First-principles data

With r²SCAN, we obtain for Y6Mg23 (Fm-3m) an electrons per atom (filled shells, Y 4d) of 2.5 and a band centre from the Fermi level (filled shells, Y 4d) of -1.08 eV.